| Crystal | Space group | Method | Result |
|---|---|---|---|
| KAcSiS4 | P21/m | r2SCAN+rVV10 | calculated lowest direct bandgap 3.28 eV; calculated band gap with SOC 3.26 eV |
| cubic Ca4Ta6O19 | I23 | HSE06 | calculated lowest direct bandgap 4.33 eV; calculated band gap with SOC 4.33 eV; calculated smallest direct gap including spin–orbit coupling (SOC) 4.33 eV |
| triclinic BaYMnSe4 | P-1 | HSE06 | calculated lowest direct bandgap 0.96 eV |
| monoclinic CsNpI4 | C2/c | r2SCAN+U | calculated lowest direct bandgap 2.47 eV; calculated band gap with SOC 2.40 eV |
| PtC10N2H8Cl2F2 | P-1 | HSE06 | calculated lowest direct bandgap 3.71 eV; calculated band gap with SOC 3.48 eV; calculated smallest direct gap including spin–orbit coupling (SOC) 3.51 eV |
| SrMgF4 | P21 | r2SCANh | calculated lowest direct bandgap 8.81 eV |
| monoclinic Ca2MnZrO6 | P21/c | HSE06 | calculated lowest direct bandgap 3.67 eV |
| orthorhombic BiInSe | Pnma | HSE06 | calculated lowest direct bandgap 1.15 eV; calculated band gap with SOC 0.47 eV; calculated smallest direct gap including spin–orbit coupling (SOC) 0.57 eV |
| tetragonal FrLiZnTe2 | I-4m2 | HSE06 | calculated lowest direct bandgap 2.29 eV; calculated band gap with SOC 1.96 eV; calculated smallest direct gap including spin–orbit coupling (SOC) 1.96 eV |
| monoclinic BaTe4O9 | C2/c | HSE06, corrected for spin-orbit coupling | calculated lowest direct bandgap 4.46 eV |
| GaTiV3Se8 | R3m | HSE06 | calculated lowest direct bandgap 0.86 eV |
| Ruddlesden–Popper Ba3Sn2O7 | - | HSE06 | calculated lowest direct bandgap 3.87 eV; calculated band gap with SOC 3.54 eV; calculated smallest direct gap including spin–orbit coupling (SOC) 3.81 eV |